Simulation summary

## HgIn2Sn2 (space group P21/m)
r2SCAN+rVV10 results
magnetic moment: 0.00 μB/formula unit

## Mn5FeGe3 (space group #193)
r2SCAN meta-GGA results
magnetic moment: 0.00 μB per formula unit

## MgB12C2 (space group Imma)
r2SCAN meta-GGA results
net magnetic moment: 0.00 μB per formula unit

## Cu4S3I (space group Pmn21)
r2SCAN+rVV10 results
total magnetic moment: 0.00 μB per formula unit

## Sc6In2O (space group #225)
r2SCAN meta-GGA results
M_tot per f.u.: 3.80 Bohr magnetons

## AuHfTiO5 (space group P21/c)
r2SCAN+U results
net moment: 0.00 μB/formula unit

## Mn3ZnC (space group Pm-3m)
MS-B86bl results
total magnetic moment: 9.48 μB/formula unit

## VSn4S10 (space group P-3m1)
DFT-LDA results
remark: another spin order may be lower
M_tot per f.u.: 1.05 Bohr magnetons

## MoOCl2 (space group #12)
r2SCAN meta-GGA results
remark: in its own antiferromagnetic order
total magnetic moment per formula unit: 0.00 μB

## CoCu3 (space group P-6m2)
DFT-LDA results
remark: other calculations of this phase find no net moment
net magnetic moment: 1.47 μB per formula unit

## YAlN2 (space group #62)
r2SCAN meta-GGA results
net magnetic moment: 0.00 μB per formula unit

## NbV2Se6 (space group #12)
r2SCAN+rVV10 results
net moment: 2.90 μB/formula unit

## LaBiFeAlO6 (space group #146)
rMGGAC results
remark: not the ground state
total magnetic moment per formula unit: 5.0 μB

## BaCeN2 (space group #166)
DFT (PBE) results
total magnetic moment: 0.00 μB/formula unit

## Hg2TaAsO6 (space group #149)
r2SCAN meta-GGA results
total magnetic moment: 0.00 μB/formula unit

## CsTlHfO3 (space group P21/m)
HSE06 hybrid DFT results
M_tot per f.u.: 0.00 Bohr magnetons

## Ac2Co15Br2 (space group #147)
r2SCAN meta-GGA results
remark: the magnetic order is undecided
magnetic moment: 27.00 μB/formula unit

## CsNaPdP2 (space group #12)
r2SCAN+rVV10 results
net magnetic moment: 0.00 μB per formula unit

## Ti2VSn2S10 (space group C2/m)
r2SCAN+D3(BJ) results
remark: another spin order may be lower
net moment per formula unit: 1.01 μB

## Mn3Co4AgO12 (space group #204)
PBE+U results
remark: another spin order may be lower
net moment per formula unit: 18.0 μB

## Re3Fe7Ni2Pd2 (space group P4mm)
HSE06 hybrid DFT results
remark: another spin order may be lower
magnetic moment: 22.91 μB per formula unit

## Mg2ZnO3 (space group #164)
r2SCAN meta-GGA results
magnetic moment: 0.00 μB/formula unit

## Cr3Te2Se (space group #187)
DFT (PBE) results
remark: another spin order may be lower
net moment: 11.94 μB/formula unit

## V2AsSe (space group P-6m2)
r2SCAN+rVV10 results
magnetic moment: 0.00 μB/formula unit